| compound | space group | theory | result |
|---|---|---|---|
| SbTeBr | P21/m, #11 | vdW-DF3-opt2 | cell volume (Z = 2) 202.5 Å³ |
| (H3O)4K3Li(SO4)4 | Pc, #7 | r2SCAN+rVV10 | cell volume 904.8 Å³; number of formula units Z 2 |
| Tl2Cu2SnS4 | Ibam | r2SCAN+rVV10 | cell volume 807.1 Å³; number of formula units Z 4; volume per atom 22.42 Å³ |
| Ta4W | R-3m, #166 | DFT (LDA) | cell volume (hexagonal axes, 15 atoms) 251.3 Å³; volume per atom 16.76 Å³ |
| Mg2CdIr9 | Imm2, #44 | mBEEF | cell volume 339.0 Å³; number of atoms in the cell 24 |
| In3Al2AsSb4 | R3m, #160 | DFT-r2SCAN | cell volume (hexagonal axes) 943.3 Å³; number of formula units Z 3; volume per atom 31.44 Å³ |
| LiTiRhPb | F-43m, #216 | AM05 | cell volume 255.9 Å³; number of formula units Z 4; volume per atom 15.99 Å³ |
| Ga4Sb3As | P3m1, #156 | DFT-PBE | cell volume (8 atoms) 227.4 Å³ |
| RbMn3CrO8 | R-3m, #166 | r2SCAN+rVV10 | cell volume (hexagonal axes) 574.5 Å³; number of atoms in the cell 39 |
| CaPdPb | Pnma, #62 | DFT-r2SCAN | cell volume 285.7 Å³; number of atoms in the cell 12 |
| SnPb3Se4 | Pm-3m, #221 | DFT-PBE | cell volume (Z = 1) 235.4 Å³; volume per atom 29.43 Å³ |
| In4S4TeSe | Imm2 | DFT-r2SCAN | cell volume (20 atoms) 634.9 Å³; volume per atom 31.75 Å³ |
| CuAu-ordered Ga2PAs | - | GFN1-xTB (tight binding) | cell volume (4 atoms) 92.77 Å³ |
| TaZr3Mo3Al | R3, #146 | vdW-DF2 | cell volume (hexagonal axes, 24 atoms) 469.3 Å³; volume per atom 19.56 Å³ |
| Li2SiO3 | Cmc21, #36 | DFT-PBEsol | cell volume 235.6 Å³; number of formula units Z 4 |
| Zr3Pt2S7Se3 | P3m1, #156 | r2SCAN+D3(BJ) | cell volume (Z = 1) 326.7 Å³ |
| NaBa4Ta3O12 | Im-3m | DFT-r2SCAN | cell volume 568.3 Å³; number of atoms in the cell 40; volume per atom 14.21 Å³ |
| Ti3Mo3SiGe2 | P-62m, #189 | revPBE | cell volume (Z = 1) 142.4 Å³; volume per atom 15.82 Å³ |
| ZnSiPAs | R3m, #160 | DFT-PBE | cell volume (hexagonal axes) 251.6 Å³; number of atoms in the cell 12 |
| VGa | Cmcm, #63 | r2SCAN+rVV10 | cell volume 110.4 Å³; number of atoms in the cell 8 |
| NaBiTi2O6 | P4mm, #99 | DFT-HSE06 | cell volume (10 atoms) 128.6 Å³ |
| Mg2SbCl | R3m, #160 | MACE-MPA-0 (machine-learned potential) | cell volume (hexagonal axes, Z = 3) 319.7 Å³; volume per atom 26.64 Å³ |
| BAl4PSb4 | R3m | DFT-PBEsol | cell volume (hexagonal axes, 30 atoms) 751.0 Å³ |
| Sr5Mg4 | C2/m, #12 | DFT-r2SCAN | cell volume (18 atoms) 753.5 Å³; volume per atom 41.86 Å³ |